First-principles data

Na4OBr2 in I4/mmm, gap: G0W0 / the Bethe-Salpeter equation (on r2SCAN's bands, from G0W0's gap) / calculated photon energy of the first bright exciton (counted from G0W0's gap): 3.98 eV